DFT results

[r²SCAN] YScSi2O7 (C2): elastic constant (C11) = 321 GPa, elastic constant (C12) = 96.8 GPa, elastic constant (C13) = 118 GPa, elastic constant (C22) = 209 GPa, elastic constant (C23) = 124 GPa, elastic constant (C33) = 229 GPa
[r²SCAN] La2(CN2)3 (C2/m): elastic constant (C44) = 16.8 GPa, elastic constant (C55) = 19.2 GPa, elastic constant (C66) = 24.1 GPa, elastic constant (C15) = 9.5 GPa, elastic constant (C25) = 4.5 GPa, elastic constant (C35) = 4.7 GPa
[r²SCAN] Ba2Zn4InGa3 (P-4m2): elastic constant (C11) = 97.8 GPa, elastic constant (C12) = 16.7 GPa, elastic constant (C13) = 37.4 GPa, elastic constant (C33) = 83.9 GPa, elastic constant (C44) = 42.0 GPa, elastic constant (C66) = 27.3 GPa
[r2SCAN+rVV10] TiSn(PO4)2 (P21/m): elastic constant (C11) = 94.9 GPa, elastic constant (C12) = 13.4 GPa, elastic constant (C13) = 39.7 GPa, elastic constant (C22) = 165 GPa, elastic constant (C23) = 72.8 GPa, elastic constant (C33) = 75.7 GPa
[r²SCAN] CuGaTeS (Cc): elastic constant (C46) = -0.6 GPa
[r²SCAN] Sc5S6 (C2/m): elastic constant (C44) = 72.2 GPa, elastic constant (C55) = 71.8 GPa, elastic constant (C66) = 59.6 GPa, elastic constant (C15) = -19.1 GPa, elastic constant (C25) = 19.0 GPa, elastic constant (C35) = -0.1 GPa
[r2SCAN+rVV10] PbS (P6_3/mmc) (remark: elastically unstable): elastic constant (C11) = 57.3 GPa, elastic constant (C12) = 63.1 GPa, elastic constant (C13) = 15.2 GPa, elastic constant (C33) = 119 GPa, elastic constant (C44) = 13.9 GPa
[r²SCAN] ZnTiF6 (Fm-3m): elastic constant (C11) = 203 GPa, elastic constant (C12) = 42.3 GPa, elastic constant (C44) = 21.0 GPa
[r²SCAN] FeRh6Al5 (Cmmm): elastic constant (C11) = 371 GPa, elastic constant (C12) = 124 GPa, elastic constant (C13) = 150 GPa, elastic constant (C22) = 365 GPa, elastic constant (C23) = 153 GPa, elastic constant (C33) = 345 GPa
[r2SCAN+rVV10] Ba6RhN (C2/m): elastic constant (C44) = 5.8 GPa, elastic constant (C55) = 12.4 GPa, elastic constant (C66) = 6.2 GPa, elastic constant (C15) = -0.4 GPa, elastic constant (C25) = -0.8 GPa, elastic constant (C35) = 2.3 GPa
[r2SCAN+U+rVV10] CoPO3F·3H2O (P-1): elastic constant (C44) = 10.0 GPa, elastic constant (C55) = 17.2 GPa, elastic constant (C66) = 17.1 GPa, elastic constant (C14) = -1.7 GPa, elastic constant (C15) = 6.3 GPa, elastic constant (C16) = -1.1 GPa
[r²SCAN] TaPd4In (C2/m): elastic constant (C44) = 77.9 GPa, elastic constant (C55) = 55.0 GPa, elastic constant (C66) = 58.1 GPa, elastic constant (C15) = -13.6 GPa, elastic constant (C25) = -20.0 GPa, elastic constant (C35) = 22.9 GPa
[r²SCAN] PdCuGe (C2/m): elastic constant (C44) = 48.3 GPa, elastic constant (C55) = 41.1 GPa, elastic constant (C66) = 44.7 GPa, elastic constant (C15) = 15.7 GPa, elastic constant (C25) = -12.0 GPa, elastic constant (C35) = -9.1 GPa
[r²SCAN] Ba5Ga5Sn (P-6m2): elastic constant (C11) = 52.9 GPa, elastic constant (C12) = 9.5 GPa, elastic constant (C13) = 24.4 GPa, elastic constant (C33) = 62.3 GPa, elastic constant (C44) = 20.3 GPa
[r²SCAN] Y8ZnSe4S3 (R-3m): elastic constant (C11) = 138 GPa, elastic constant (C12) = 44.3 GPa, elastic constant (C13) = 59.0 GPa, elastic constant (C33) = 123 GPa, elastic constant (C44) = 63.0 GPa, elastic constant (C14) = -24.1 GPa
[r²SCAN] TaRh6Pt2 (C2/m): elastic constant (C46) = 0.2 GPa
[r²SCAN] BaY2Ge3O10 (P2_1/m): elastic constant (C44) = 27.0 GPa, elastic constant (C55) = 44.6 GPa, elastic constant (C66) = 44.5 GPa, elastic constant (C15) = -14.5 GPa, elastic constant (C25) = 7.4 GPa, elastic constant (C35) = -22.6 GPa
[r2SCAN+rVV10] Sn2SbTe (I4_1/amd): elastic constant (C11) = 140 GPa, elastic constant (C12) = 9.2 GPa, elastic constant (C13) = 18.7 GPa, elastic constant (C33) = 107 GPa, elastic constant (C44) = 16.1 GPa, elastic constant (C66) = 17.1 GPa
[r2SCAN+rVV10] K2CuVS4 (Fddd): elastic constant (C44) = 7.3 GPa, elastic constant (C55) = 8.4 GPa, elastic constant (C66) = 18.0 GPa
[r²SCAN] Ca2Cu2Sn (Immm): elastic constant (C11) = 118 GPa, elastic constant (C12) = 45.8 GPa, elastic constant (C13) = 31.7 GPa, elastic constant (C22) = 90.1 GPa, elastic constant (C23) = 41.5 GPa, elastic constant (C33) = 78.7 GPa
[r²SCAN] Sr8Fe3N8 (C2/m): elastic constant (C44) = 35.7 GPa, elastic constant (C55) = 32.5 GPa, elastic constant (C66) = 34.8 GPa, elastic constant (C15) = 6.1 GPa, elastic constant (C25) = -2.2 GPa, elastic constant (C35) = 2.4 GPa
[r²SCAN] Sr4Nb2O9 (P-1): elastic constant (C44) = 69.5 GPa, elastic constant (C55) = 58.2 GPa, elastic constant (C66) = 62.7 GPa, elastic constant (C14) = 7.7 GPa, elastic constant (C15) = -5.0 GPa, elastic constant (C16) = -16.7 GPa
[r2SCAN+U] RbWF6 (P-1): elastic constant (C24) = -3.0 GPa, elastic constant (C25) = 1.9 GPa, elastic constant (C26) = -2.8 GPa, elastic constant (C34) = -1.2 GPa, elastic constant (C35) = -0.8 GPa, elastic constant (C36) = 2.4 GPa
[r²SCAN] Ca3HfPd4 (P4/mmm): elastic constant (C11) = 111 GPa, elastic constant (C12) = 68.3 GPa, elastic constant (C13) = 49.0 GPa, elastic constant (C33) = 117 GPa, elastic constant (C44) = 29.2 GPa, elastic constant (C66) = 34.2 GPa
[r2SCAN+rVV10] Ba2NiAuAs2 (P-6m2): elastic constant (C11) = 120 GPa, elastic constant (C12) = 59.7 GPa, elastic constant (C13) = 34.6 GPa, elastic constant (C33) = 96.4 GPa, elastic constant (C44) = 31.8 GPa
[r²SCAN] Sc3ZrTi (Amm2): elastic constant (C44) = 37.6 GPa, elastic constant (C55) = 23.3 GPa, elastic constant (C66) = 45.2 GPa
[r²SCAN] La5AgPb3 (P6_3/mcm): elastic constant (C11) = 95.2 GPa, elastic constant (C12) = 40.8 GPa, elastic constant (C13) = 30.8 GPa, elastic constant (C33) = 67.5 GPa, elastic constant (C44) = 26.4 GPa
[r²SCAN] Mn2WGa (Fm-3m): elastic constant (C11) = 177 GPa, elastic constant (C12) = 137 GPa, elastic constant (C44) = 126 GPa
[r²SCAN] LiSmP4O12 (C2/c): elastic constant (C46) = 3.9 GPa
[r²SCAN] MgPt2Al5 (Immm): elastic constant (C44) = 48.4 GPa, elastic constant (C55) = 44.2 GPa, elastic constant (C66) = 65.3 GPa
[r²SCAN] TiV2C (Cmcm): elastic constant (C11) = 433 GPa, elastic constant (C12) = 108 GPa, elastic constant (C13) = 156 GPa, elastic constant (C22) = 383 GPa, elastic constant (C23) = 140 GPa, elastic constant (C33) = 415 GPa
[r2SCAN+rVV10] C8H10Br2MnN4O2 (C2/c): elastic constant (C44) = 6.6 GPa, elastic constant (C55) = 7.3 GPa, elastic constant (C66) = 3.5 GPa, elastic constant (C15) = 0.8 GPa, elastic constant (C25) = -1.0 GPa, elastic constant (C35) = -2.9 GPa